DFT results

[r2SCAN meta-GGA] Cu4Au in I4/m, No. 87: shear modulus = 43.6 GPa, Young's modulus = 120 GPa, Poisson ratio = 0.38, density = 11.8 g/cm³, hydrostatic bulk modulus = 161 GPa, universal anisotropy index = 1.7
[r2SCAN meta-GGA] Ti3PN2 in P63/mmc: shear modulus = 134 GPa, Young's modulus = 337 GPa, Poisson ratio = 0.26, density = 5.01 g/cm³, hydrostatic bulk modulus = 228 GPa, universal anisotropy index = 0.23
[r2SCAN meta-GGA] La6CoPd2 in P21/c, No. 14: shear modulus = 11.4 GPa, Young's modulus = 30.8 GPa, Poisson ratio = 0.35, density = 6.69 g/cm³, hydrostatic bulk modulus = 33.3 GPa, universal anisotropy index = 0.32
[r2SCAN meta-GGA] Sc5RhIn4 in P4/mmm, No. 123: shear modulus = 41.4 GPa, Young's modulus = 106 GPa, Poisson ratio = 0.28, density = 6.17 g/cm³, hydrostatic bulk modulus = 80.2 GPa, universal anisotropy index = 0.67
[r2SCAN meta-GGA] Eu2MgH6 in P-3m1, No. 164: shear modulus = 43 GPa, Young's modulus = 101 GPa
[r²SCAN+U] Bi2CuO4 in P4/ncc: shear modulus = 28 GPa, Young's modulus = 72 GPa
[r²SCAN+rVV10] BiInTe2 in R-3m, No. 166: shear modulus = 24 GPa, Young's modulus = 60 GPa
[r²SCAN+U] NiMn2V3(PO4)6 in R3, No. 146: shear modulus = 56.7 GPa, Young's modulus = 149 GPa, Poisson ratio = 0.32, density = 3.41 g/cm³, hydrostatic bulk modulus = 136 GPa, universal anisotropy index = 0.19
[r2SCAN meta-GGA] ErCuSn in P63/mmc, No. 194: shear modulus = 50.1 GPa, Young's modulus = 125 GPa, Poisson ratio = 0.25, density = 9.17 g/cm³, hydrostatic bulk modulus = 78.7 GPa, universal anisotropy index = 0.46
[r2SCAN meta-GGA] CuMgPdO4 in Imma, No. 74: shear modulus = 48.8 GPa, Young's modulus = 133 GPa, Poisson ratio = 0.36, density = 5.55 g/cm³, hydrostatic bulk modulus = 156 GPa, universal anisotropy index = 1.1
[r2SCAN meta-GGA] GdCuIn in P-62m, No. 189: shear modulus = 43.8 GPa, Young's modulus = 111 GPa, Poisson ratio = 0.27, density = 8.71 g/cm³, hydrostatic bulk modulus = 80.2 GPa, universal anisotropy index = 0.73
[r2SCAN meta-GGA] Li2CaGeO4 in I-42m, No. 121: shear modulus = 51 GPa, Young's modulus = 130 GPa